Calculated properties

alpha-Sr2VO4 in I4/mmm / r2SCAN+U / density 5.14 g/cm³ / energy above competing phases -20 meV/atom
NaCuHf2Se5 in Cmcm / PBE / density 6.35 g/cm³ / energy above competing phases -6 meV/atom / cohesive energy 4.55 eV/atom
PbHfF6 in R-3 / r2SCAN / density 7.58 g/cm³ / energy above competing phases 71 meV/atom / cohesive energy 5.28 eV/atom
LiLuO2 in R-3m / r2SCAN / density 7.66 g/cm³ / energy above competing phases 76 meV/atom
PrRu2B2 in Fddd / r2SCAN / density 8.11 g/cm³ / energy above competing phases -72 meV/atom / states at Fermi level 0.41 per eV per atom
Pt2B2O in I4/mmm / PBE / density 9.94 g/cm³ / cohesive energy 6.25 eV/atom / states at Fermi level 0.05 per eV per atom
BiAuTe2 in P63/mmc / r2SCAN+rVV10 / density 7.17 g/cm³ / cohesive energy 2.83 eV/atom
Cu2PNS2 in Cmc21 / r2SCAN / density 4.60 g/cm³ / energy above competing phases 153 meV/atom / cohesive energy 3.85 eV/atom